[HSE06] tetragonal SnAg4Sc5 (P4/mmm): cell volume (10 atoms) = 207.1 Å³, volume per atom = 20.71 Å³
[GFN1-xTB (tight binding)] trigonal Sn9Si2C (P3m1): cell volume (Z = 1) = 334.9 Å³
[PET-OMat-S (machine-learned potential)] tetragonal Au5PtCr2 (I4/mmm): cell volume (Z = 2) = 270.4 Å³
[LDA] hexagonal ReMo2NbS8 (P-6m2): cell volume = 204.1 Å³, number of formula units Z = 1
[r²SCAN] kotoite-type Mg3B2O6: cell volume (22 atoms) = 203.9 Å³, volume per atom = 9.270 Å³
[PBEsol] orthorhombic Pt3Cs2S2Se2 (Fmm2): cell volume = 989.2 Å³, number of atoms in the cell = 36, volume per atom = 27.48 Å³
[PET-OMat-S (machine-learned potential)] HfV2Al3In (Fmm2): cell volume (Z = 4) = 469.1 Å³, volume per atom = 16.75 Å³
[r²SCAN+rVV10] SnGe8 (P-3): cell volume = 428.9 Å³, number of formula units Z = 2
[r²SCAN+rVV10] RbIO4 (I41/a): cell volume = 439.9 Å³, number of formula units Z = 4
[rev-vdW-DF2] RbSi2 (P-3m1): cell volume (Z = 1) = 80.52 Å³
[SevenNet-l3i5 (machine-learned potential)] orthorhombic FeIrCaGe2 (F222): cell volume (Z = 4) = 352.9 Å³, volume per atom = 17.65 Å³
[PBEsol] tetragonal AgTiHf (P4/nmm): cell volume (6 atoms) = 108.5 Å³
[r²SCAN] monoclinic GaZn11La (C2/m): cell volume = 413.7 Å³, number of atoms in the cell = 26, volume per atom = 15.91 Å³
[PBEsol] monoclinic RuGe2 (C2/m): cell volume = 183.8 Å³, number of formula units Z = 4
[GFN1-xTB (tight binding)] rhombohedral GeSi3 (R3): cell volume (hexagonal axes) = 812.6 Å³, number of formula units Z = 9
[r²SCAN] tetragonal NiCoTi6 (I4/mmm): cell volume (16 atoms) = 243.0 Å³, volume per atom = 15.19 Å³
[PBEsol] tetragonal InZr2 (I4/mmm): cell volume (Z = 2) = 131.1 Å³
[vdW-DF2] monoclinic Ni12CoMn2 (C2/m): cell volume = 359.7 Å³, number of atoms in the cell = 30, volume per atom = 11.99 Å³
[rev-vdW-DF2] monoclinic TaHf2Se4Te2 (C2/m): cell volume (18 atoms) = 475.3 Å³
[MACE-MPA-0 (machine-learned potential)] trigonal In2AgAuNi (P3m1): cell volume = 98.97 Å³, number of atoms in the cell = 5
[PBEsol] monoclinic Au4SrBa (C2/m): cell volume = 309.7 Å³, number of formula units Z = 2
[r²SCAN+rVV10] monoclinic AuRb6I2Br3 (C2/m): cell volume (Z = 2) = 1032 Å³
[r²SCAN+U] orthorhombic W2MgO6 (Pmn2_1): cell volume = 208.3 Å³, number of atoms in the cell = 18
[WC] orthorhombic BiTa5 (Cmmm): cell volume = 225.5 Å³, number of atoms in the cell = 12